First-principles data

Compound & Space group & Functional & Result \\
\hline
Pb3HgTe4 & R3m & MACE-MPA-0 (machine-learned potential) & unit-cell volume (hexagonal axes, Z = 3) 1076 Å³ \\
double perovskite Ba$_2$ZnMoO$_6$ & - & DFT (r2SCAN) & unit-cell volume (40 atoms) 533.6 Å³ \\
RaIn$_4$Te$_7$ & Pc, #7 & DFT (r2SCAN) & unit-cell volume 943.4 Å³; number of formula units Z 2; volume per atom 39.31 Å³ \\
ordered Sn$_{0.25}$Si$_{1.75}$C & P3m1, #156 & GFN1-xTB (tight binding) & unit-cell volume (12 atoms) 170.2 Å³ \\
Ca$_2$HgBiAs & Cmc2$_1$, #36 & DFT (r2SCAN) & unit-cell volume (Z = 4) 565.6 Å³; volume per atom 28.28 Å³ \\
Hf$_2$Mo & I4/mmm, #139 & DFT (LDA) & unit-cell volume (Z = 2) 111.0 Å³ \\
RhPd$_3$Si$_4$ & Pm, #6 & DFT (r2SCAN) & unit-cell volume 115.9 Å³; number of formula units Z 1 \\
VCr$_3$ & Immm, #71 & hybrid DFT (HSE06) & unit-cell volume 91.96 Å³; number of formula units Z 2; volume per atom 11.49 Å³ \\
double perovskite Ba$_2$NiWO$_6$ & - & DFT (r2SCAN) & unit-cell volume (40 atoms) 527.0 Å³; volume per atom 13.17 Å³ \\
Sr$_2$Ni$_3$Se$_2$ & R$\bar{3}$m, #166 & DFT (r2SCAN) & unit-cell volume (hexagonal axes, 21 atoms) 442.7 Å³ \\
Fe$_2$O$_3$ & R$\bar{3}$c, #167 & rigid-ion Morse (force field) & unit-cell volume (hexagonal axes, Z = 6) 285.1 Å³ \\
Ga$_4$PAsBi$_2$ & Cm, #8 & DFT (LDA) & unit-cell volume 417.1 Å³; number of formula units Z 2; volume per atom 26.07 Å³ \\